| formula | symmetry | functional | result |
|---|---|---|---|
| rock salt SrTe | Fm-3m, #225 | HSE06 hybrid DFT | unit cell volume 300.6 Å³; number of atoms in the cell 8 |
| CsAlSe2 | Ama2, #40 | PET-OMAD-S (machine-learned potential) | conventional cell volume 590.6 Å³; number of formula units Z 4; volume per atom 36.91 Å³ |